tetragonal silver(I) bromide (AgBr) [P4_2/mnm, #136] was studied in PET-MAD-S 1.6 (machine-learned potential) (remark: doubtful: it relaxed to a cell whose proportions differ from the given one's by over 8%), where its unit cell volume equals 241.6 Å³ and its number of atoms in the cell equals 8.

Within DFT (PBE), Cs2HgI4 [P21/m] is found to have a unit cell volume of 760.1 Å³, a number of atoms in the cell of 14 and a volume per atom of 54.29 Å³.

Within HSEsol+SOC, tetragonal TiTa2Al2 [P4/mbm, #127] is found to have a unit cell volume of 163.7 Å³ and a number of atoms in the cell of 10.

SrNi2Ga2 [I4/mmm] was studied in DFT (PBEsol), where its unit cell volume (Z = 2) equals 176.4 Å³ and its volume per atom equals 17.64 Å³.

Within DFT (LDA), Sc3InGa2N6 [P3m1] is found to have a unit cell volume (12 atoms) of 157.8 Å³ and a volume per atom of 13.15 Å³.

Within SCAN, HfSiO4 [I41/amd] is found to have a unit cell volume (24 atoms) of 256.1 Å³.

Within DFT (r2SCAN), cubic Fe3IrN [Pm-3m, #221] (remark: doubtful) is found to have a unit cell volume (Z = 1) of 56.70 Å³.

monoclinic ordered Ge0.375Sn0.625 [Cm, #8] was studied in GFN1-xTB (tight binding), where its unit cell volume equals 484.9 Å³ and its number of atoms in the cell equals 16.

Within PET-OMat-S (machine-learned potential), tetragonal Cu2STe [P-4m2, #115] is found to have a unit cell volume of 84.36 Å³ and a number of formula units Z of 1.

trigonal Ag2CeN2 [P-3m1, #164] was studied in DFT (PBEsol), where its unit cell volume equals 73.16 Å³ and its number of atoms in the cell equals 5.

orthorhombic LaAgPt2Tl2 [Cccm, #66] was studied in AM05, where its unit cell volume equals 518.0 Å³ and its number of atoms in the cell equals 24.

tetragonal HgZn2SeTe2 [I-4m2, #119] was studied in PBEsol+D3(BJ), where its unit cell volume (Z = 2) equals 336.1 Å³ and its volume per atom equals 28.01 Å³.

trigonal Cd3S2Se [P3m1, #156] was studied in DFT (PBE), where its unit cell volume (Z = 1) equals 163.7 Å³.

monoclinic Sn2SiTeSe2S [Cm, #8] was studied in DFT (PBEsol), where its unit cell volume (14 atoms) equals 409.9 Å³ and its volume per atom equals 29.28 Å³.

TaNbVN3 [Amm2] was studied in DFT (r2SCAN), where its unit cell volume equals 121.3 Å³, its number of formula units Z equals 2 and its volume per atom equals 10.11 Å³.

Within DFT (r2SCAN), scheelite-type strontium molybdate [I4_1/a, #88] is found to have a unit cell volume of 350.9 Å³, a number of formula units Z of 4 and a volume per atom of 14.62 Å³.